First-principles data

| Formula | Space group | Method | First phononic band gap edge ratio from a machine-learned interatomic potential (upper/lower, 1 when there is no gap) | Zero-point vibrational energy (ZPVE) from a machine-learning interatomic potential [meV/atom] | S_vib (298 K, MLIP) [J/(mol K)] |
|---|---|---|---|---|---|
| Zn₃Rh₂Ba | P6/mmm | a learned potential, harmonic, on a structure that the potential relaxed and DFT didn't | 1 | 24.4 | 237.0 |
| ZrSeF₂ | P1̄ | PET-MAD, harmonic, on a structure that the potential relaxed and DFT didn't | 1.02 | 45.1 | 109.2 |